r2SCAN+rVV10 predicts that rhombohedral Ca2AsI(0001) covered by hexagonal CdSe(0001)B, coincidence cell 2 has a work of separation of 0.300 J/m², a shortest distance across of 3.07 Å and an interface dipole of 0.859 eV.